Simulation summary

Calculations on C6H18SSi2 [C2/c] (external pressure of 4 GPa) with HSE06+D3 yield a computed smallest direct gap of 6.464 eV.

Calculations on Rb2ErPuTe4 [P2/m] with r²SCAN+rVV10 (remark: 4f levels left out) yield a computed least direct gap of 0.93 eV.

Calculations on VRe [Pm-3m] with r2SCAN meta-GGA yield a density of 14.28 g/cm³, an energy above competing phases of -61 meV/atom, a cohesive energy of 6.55 eV/atom and a states at Fermi level of 0.43 per eV per atom.

Calculations on Rb2CrF8 [C2/m] with HSE06 hybrid DFT yield a sizes of the largest moments within atomic spheres (Cr) of 0.84 μB and a sizes of the largest moments within atomic spheres (F) of 0.48 μB.

With r²SCAN+rVV10, we obtain for Cs2NaAlBi2 [Ibam] a nearest neighbours (Al–Bi) of 2.84 Å, a nearest neighbours (Na–Bi) of 3.23 Å and a nearest neighbours (Cs–Bi) of 3.81 Å.

With r2SCAN meta-GGA, we obtain for La2PtGa8 [P4/mmm] a shear modulus of 42.9 GPa, a Young's modulus of 108 GPa, a Poisson ratio of 0.26, a density of 7.56 g/cm³, a hydrostatic bulk modulus of 75.7 GPa and a universal anisotropy index of 0.14.

Calculations on holes in PtSnSe [Pca2_1] with r²SCAN with spin–orbit coupling (remark: The undoped crystal's own electrons and holes change the coefficient by 10 μV/K or more up to 10¹⁹ per cm³ at 600 K and up to 10²⁰ at 900 K, and the second set's often at heavier doping and lower temperature too. Those values, of which some even have their sign reversed, hang on the gap, and on giving electrons and holes the same relaxation time. r2SCAN usually makes a gap too narrow. HSE06 gives these bands a gap of 0.67 eV) yield a Seebeck coefficient at 600 K (doping 1e+18 per cm³) of 191 μV/K, a Seebeck coefficient at 600 K (doping 1e+19 per cm³) of 458 μV/K, a Seebeck coefficient at 600 K (doping 1e+20 per cm³) of 279 μV/K and a Seebeck coefficient at 600 K (doping 1e+21 per cm³) of 109 μV/K.

Calculations on LaAgInGa2 [I-4m2] with r2SCAN meta-GGA yield a shear modulus of 47.5 GPa, a Young's modulus of 118 GPa, a Poisson ratio of 0.24, a density of 7.60 g/cm³, a hydrostatic bulk modulus of 76.7 GPa and a universal anisotropy index of 0.13.